{"formula": "CrSb(0001) on top of InSe(0001) (P6_3/mmc)", "xc": "r²SCAN+rVV10", "remark": "this method failed a lab check: work of separation", "ideal work of separation [J m⁻²]": 1.53}
{"formula": "monoclinic HfO2(11-1) on top of HgCdTe2(001) [zincblende (100)]", "xc": "r²SCAN+rVV10", "ideal work of separation [J m⁻²]": 0.363, "minimum atom–atom distance between film and substrate [Å]": 2.56, "dipole-induced potential shift at the interface [eV]": 0.0169}
{"formula": "4H SiC(11-20) on R-3m Ba3P2O8(0001)", "xc": "r²SCAN+rVV10", "ideal work of separation [J m⁻²]": 1.10, "minimum atom–atom distance between film and substrate [Å]": 1.77, "dipole-induced potential shift at the interface [eV]": 4.64}
{"formula": "NiS(10-11) on top of ZnPtF6(11-20), coincidence cell 2", "xc": "r²SCAN+rVV10", "remark": "this method failed a lab check: work of separation", "ideal work of separation [J m⁻²]": 0.677}